Simulation summary

1. C₈H₁₃Cl₂N₅O₄Zn (P1̄, No. 2): r2SCAN+rVV10 energy above hull 167 meV/atom, cohesive energy 4.49 eV/atom, density 1.92 g/cm³
2. zinc tin vanadium fluoride (ZnSnVF₆) (P3̄1c, No. 163): r2SCAN + SOC magnetic anisotropy energy 0.010 meV per magnetic atom, spin magnetisation 0.27 T